{"formula": "MoBa3S6", "sg": "P63/mmc", "xc": "DFT (r2SCAN)", "volume of the conventional unit cell [Å³]": 610.8, "number of atoms in the cell": 20}